Within r²SCAN, C₂CaCsO₆ (C2/c, #15) is found to have a calcium 3d density of states at the Fermi energy per eV per calcium atom of 0.064, a carbon 2p density of states at the Fermi energy per eV per carbon atom of 0.001 and an oxygen 2p density of states at the Fermi energy per eV per oxygen atom of 0.85. Within r²SCAN, AlPd₄ZnZr₂ (P-3m1, #164) is found to have a zirconium 4d density of states at the Fermi energy per eV per zirconium atom of 1.11, a palladium 4d density of states at the Fermi energy per eV per palladium atom of 0.16, a zinc 3d density of states at the Fermi energy per eV per zinc atom of 0.010 and an aluminum 3p density of states at the Fermi energy per eV per aluminum atom of 0.71. Ge₃La₂Rh₄Sb (P-4m2, #115) was studied in r²SCAN, where its lanthanum 5d density of states at the Fermi energy per eV per lanthanum atom equals 0.60, its lanthanum 4f density of states at the Fermi energy per eV per lanthanum atom equals 0.065, its rhodium 4d density of states at the Fermi energy per eV per rhodium atom equals 0.43, its germanium 4s density of states at the Fermi energy per eV per germanium atom equals 0.041, its germanium 4p density of states at the Fermi energy per eV per germanium atom equals 0.35 and its antimony 5s density of states at the Fermi energy per eV per antimony atom equals 0.035. Within r²SCAN, Mo₁₅Se₁₉ (R-3c, #167) is found to have a molybdenum 4d density of states at the Fermi energy per eV per molybdenum atom of 0.73 and a selenium 4p density of states at the Fermi energy per eV per selenium atom of 0.27.